Computed values

We ran r2SCAN on ordered PdSn0.5Ge0.5 (space group #26) and found that its energy above hull is 31 meV/atom, its cohesive energy is 4.26 eV/atom, its states at Fermi level is 0.27 per eV per atom, its unenhanced Sommerfeld coefficient is 1.28 mJ/(mol K²), its density is 9.37 g/cm³ and its formation energy with spin-orbit coupling is -0.425 eV/atom.